Q: What does r2SCAN + SOC give for negative charge carriers (e⁻) in Sr2WO5 [Pnma, No. 62]?
A: The largest ratio of power factor to scattering time at 300 K is 19 ×10¹⁰ W/(m K² s), the largest ratio of power factor to scattering time at 600 K is 27 ×10¹⁰ W/(m K² s) and the largest ratio of power factor to scattering time at 900 K is 29 ×10¹⁰ W/(m K² s).